First-principles data

* Au3MoTe4 in P-43m, cubic, on the lattice of MoCu3Te4: DFT (r2SCAN) density of states within about 0.2 eV of the Fermi level 0.288 states/eV per atom, spin polarisation near the Fermi level 97.07 %, largest spin moment on one atom 1.067 μB